Computed values

We ran r²SCAN+rVV10 on BaBSe$_{3}$ in C2/m and found that its electrons per atom (filled shells, Ba 5p) is 6.0, its band centre from the Fermi level (filled shells, Ba 5p) is -12.74 eV, its electrons per atom (filled shells, B 2p) is 2.3, its electrons per atom (filled shells, Se 4p) is 4.6 and its band centre from the Fermi level (filled shells, Se 4p) is -2.49 eV.
When MnVO$_{4}$ in Cmcm is calculated with r²SCAN+U, the electron density of states mass is 4.6 m_e, the effective density of conduction states at 300 K is 2.5e+20 per cm³, the distance to the next conduction band of its spin is 0.71 eV, the hole mass is 1.8 m_e, the hole density of states mass is 2.2 m_e and the effective density of valence states at 300 K is 8.4e+19 per cm³.
We ran r²SCAN+rVV10 on AgSnTe$_{3}$ in C2/m and found that its colour CIELAB (L*) is 72, its colour CIELAB (a*) is 3, its colour CIELAB (b*) is 2 and its colour CIELAB (C*) is 3.
We ran r2SCAN meta-GGA on TiAu2Zn6 in C2/m and found that its field gradient Vzz (Ti) is -1.23 ×10²¹ V/m², its field gradient's asymmetry (Ti) is 0.34, its quadrupole coupling size (Ti) is 7.34 MHz and its highest NQR line (Ti) is 1.55 MHz.
We ran HSE06 hybrid DFT on C on O's site next to F on O's site in bixbyite In2O3 in Ia-3 (remark: C_O–F_O(+7) may not be converged) and found that its net spin moment (charge +7) is 0 μB.
We ran r²SCAN+U on Ba4YMn3O12 in R-3m and found that its states at the Fermi level per eV per atom of its element (Ba 5d) is 0.050, its states at the Fermi level per eV per atom of its element (Y 4d) is 0.035, its states at the Fermi level per eV per atom of its element (Mn 3d) is 0.42 and its states at the Fermi level per eV per atom of its element (O 2p) is 0.77.
When Y$_{4}$Ni$_{2}$GaGe$_{4}$ in C2/m is calculated with r2SCAN meta-GGA, the states at the Fermi level is 0.32 per eV per atom.
When MnS$_{2}$ in C2/m is calculated with r²SCAN+rVV10 shifted to the HSE06 gap, the refractive index at long wavelengths is 3.57, the electronic permittivity is 12.7, the refractive index at 589 nm is 3.85, the birefringence at long wavelengths is 0.923, the birefringence at 589 nm is 1.120 and the onset of direct absorption at 1 per μm is 1.40 eV. Experiment gives MnS2 (hauerite, Pa-3) a refractive index of 2.69 (single crystal, at 671 nm, lithium light). Experiment gives MnS2 (hauerite, pyrite type, Pa-3) an electronic permittivity of 6.139 (infrared spectrum).
When C14H26Cl4Hg2N2O4P2S2 in P-1 is calculated with r²SCAN+rVV10, the electrons per atom (filled shells, N 2p) is 4.0, the band centre from the valence band top (filled shells, N 2p) is -5.99 eV, the electrons per atom (filled shells, H 1s) is 0.7, the band centre from the valence band top (filled shells, H 1s) is -5.85 eV, the electrons per atom (filled shells, Hg 5d) is 10 and the band centre from the valence band top (filled shells, Hg 5d) is -6.17 eV.
We ran r2SCAN meta-GGA on Ta$_{2}$NiRh in P4mm and found that its interband ε2 (3 eV) is 19 and its interband ε2 (5 eV) is 12.
We ran r²SCAN+U on Zn2NiIrO6 in P21/c and found that its bulk over shear modulus is 2.40, its longitudinal sound speed is 5.96 km/s, its transverse sound speed is 3.08 km/s, its mean sound speed is 3.45 km/s, its Debye temperature is 476 K and its minimum lattice thermal conductivity is 1.4 W/(m K).
We ran r2SCAN meta-GGA on Zr2Pt2AlBi in I-42d and found that its refractive indices for light polarised (across c) is 4.156 and its refractive indices for light polarised (along c) is 4.177.
We ran r²SCAN shifted to the HSE06 gap on Ca$_{4}$SiP$_{4}$ in P4$_{2}$/nmc and found that its refractive index at 589 nm (across c) is 3.44 and its refractive index at 589 nm (along c) is 3.25.
We ran r2SCAN meta-GGA on Ga$_{2}$SnF$_{8}$ in P$\bar{3}$m1 and found that its elastic constant (C11) is 95.7 GPa, its elastic constant (C12) is 66.2 GPa, its elastic constant (C13) is 33.1 GPa, its elastic constant (C33) is 180 GPa, its elastic constant (C44) is 14.3 GPa and its elastic constant (C14) is -10.3 GPa.
We ran r²SCAN shifted to the HSE06 gap on CsBiBrF3 in C2/m and found that its refractive index at long wavelengths is 1.76, its electronic permittivity is 3.11, its refractive index at 589 nm is 1.80, its birefringence at long wavelengths is 0.081, its birefringence at 589 nm is 0.094 and its Abbe number is 28.
When Bi$_{7}$Ti$_{4}$TaO$_{21}$ in C2 is calculated with r²SCAN shifted to the HSE06 gap + SOC, the refractive index at 589 nm (nearly perpendicular to the bc plane) is 2.47, the refractive index at 589 nm (along b) is 2.47 and the refractive index at 589 nm (at 3° from c) is 2.54.
We ran r²SCAN+rVV10 on HgGeBr$_{2}$ in R3m and found that its mean electron mass is 0.35 electron masses.
When Tl2CdMnF6 in #225 is calculated with r²SCAN+U, the gap slope with pressure is -55.1 meV/GPa, the computed gap slope with log volume is 3.99 eV, the computed least direct gap slope with log volume is 3.96 eV, the log moment slope with log volume is 0.02 and the hydrostatic bulk modulus is 72.3 GPa.
When Bi$_{2}$O$_{2}$S in Pnnm is calculated with HSE06 + SOC, the undoped Seebeck coefficient (a, 900 K) is -440 μV/K, the undoped Seebeck coefficient (b, 900 K) is -700 μV/K and the undoped Seebeck coefficient (c, 900 K) is -298 μV/K.
We ran TPSS on TlPtAsO6 in P312 and found that its computed smallest direct gap is 0.636 eV.
We ran r2SCAN meta-GGA on La$_{2}$Pd$_{3}$AuSn$_{2}$(10$\bar{1}$0) surface in P3m1 (terminated by a half-occupied layer of Sn over LaPd$_{2}$ and, on the other side, terminated by a half-occupied layer of Sn over LaPdAu) and found that its mean surface energy is 1.15 J/m² and its mean tensile surface stress averaged over directions is 1.4 N/m.
When the point defect Al$_\text{Ge}$ in KGeH$_{3}$ in P2$_{1}$/m (in equilibrium with the phases into which the crystal would decompose) is calculated with r²SCAN with HSE06 band edges, the formation energy with Fermi level at valence band top (charge +1) is -0.57 eV, the formation energy with Fermi level at valence band top (charge 0) is 1.36 eV and the formation energy with Fermi level at valence band top (charge -1) is 3.49 eV.
We ran r²SCAN+rVV10 on La$_{2}$Zr$_{2}$O$_{7}$ (110) covered by ThN (100) (remark: this method failed a lab check: work of separation) and found that its work of separation is 1.53 J/m².
We ran r²SCAN with HSE06 band edges on AlSb (001) contacted by Mg (remark: this method failed a lab check: a barrier's change between two contacts on one III–V crystal; this method failed a lab check: a barrier's change between two nitrides or other such compounds on Si or Ge) and found that its electron barrier is 0.78 eV and its hole barrier is 0.79 eV.
When La$_{5}$Ga$_{2}$Sn$_{5}$ in C2/m is calculated with r2SCAN meta-GGA, the mean Bader basin volume (La) is 25.6 Å³, the mean Bader basin volume (Ga) is 23.6 Å³ and the mean Bader basin volume (Sn) is 35.9 Å³.
When the point defect Ni$_\text{Pd}$ (4-fold site) in Sr$_{2}$PtPd$_{3}$Si$_{4}$ in C222 (1 in 9) is calculated with r2SCAN meta-GGA, the substitution energy is 0.54 eV.
We ran r2SCAN meta-GGA on Cs$_{2}$GeF$_{2}$Cl$_{4}$ in I4/mmm (+3% biaxial strain in the (001) plane) and found that its volume is 29.5 Å³ per atom.
When MnNi$_{3}$Al$_{2}$ in P$\bar{3}$m1 is calculated with r2SCAN meta-GGA, the energy of formation is -0.57 eV per atom.
When the point defect Er$_\text{Y}$ in YScO$_{3}$ in P6$_{3}$cm (site 2a at 0 0 0, in the growth that favours it most) is calculated with r²SCAN with HSE06 band edges, the formation energy with Fermi level in mid gap is 0.12 eV.
We ran r2SCAN meta-GGA on Sc$_{5}$CBi$_{2}$Sb in P4/mmm and found that its mean Bader charge (Sc) is 1.52 e, its mean Bader charge (C) is -2.30 e, its mean Bader charge (Bi) is -1.77 e and its mean Bader charge (Sb) is -1.77 e.
We ran r²SCAN+DMFT at 600 K with a fixed double counting on Lu3Fe7Co2 in R-3m and found that its resistivity's change with a tenth of the assumed scattering rate is 10 % and its paramagnet's electronic thermal conductivity at 600 K by DMFT is 13.5 W/(m K).
We ran Tersoff (force field) on Ge5Si3 in Cm (-2% biaxial strain in the (010) plane) and found that its lowest optical phonon at the zone centre (negative if imaginary) is 117.8 cm⁻¹.